Cs2HfCl6 (P-3m1) by Boltzmann equation in r²SCAN → mean relative spectral width of the phonon modes at room temperature from Boltzmann transport theory at the r²SCAN level 8.6 %
AlLiNa2Cl6 (P21/c, monoclinic), temperature: 300 by Boltzmann equation in r²SCAN → mean relative spectral width of the phonon modes at room temperature from Boltzmann transport theory at the r²SCAN level 11.7 %